Computed values

When Th2La2O4Te3 (I4/mmm) is calculated with r2SCAN, the unit cell volume (Z = 2) is 491.5 Å³.
We ran r2SCANh on ZnTiTa2O8 (P2) and found that its unit cell volume (12 atoms) is 131.0 Å³ and its volume per atom is 10.92 Å³.
We ran r2SCAN+rVV10 on Ca2Sr2Sb2Te (I4/mmm) and found that its conventional cell volume (14 atoms) is 539.4 Å³ and its volume per atom is 38.53 Å³.
We ran PBE on rubidium tetrachloroplatinate(II) (Rb2PtCl4) (P4/mmm) and found that its unit cell volume (Z = 1) is 226.1 Å³.
We ran rev-vdW-DF2 on CrSb3Se6S2 (C2/m) and found that its unit cell volume (Z = 2) is 592.2 Å³.
We ran r2SCAN on AlTa3B8 (P6/mmm) and found that its conventional cell volume (12 atoms) is 108.0 Å³.
We ran r2SCAN on NaGeBO4 (I-4) and found that its conventional cell volume is 159.5 Å³ and its number of atoms in the cell is 14.
When Rh6Sm2BC (Fm-3m) is calculated with r2SCAN (remark: doubtful: the cell isn't fully relaxed), the unit cell volume (40 atoms) is 595.4 Å³ and the volume per atom is 14.89 Å³.